Within hybrid DFT (HSE06), Zn20Fe2Ti [Fd-3m, no. 227] is found to have a unit cell volume of 2631 Å³, a number of formula units Z of 8 and a volume per atom of 14.30 Å³. Within DFT (r2SCAN), Ta2InS6 [P-3m1, no. 164] is found to have a volume of the unit cell of 590.0 Å³ and a number of atoms in the cell of 27.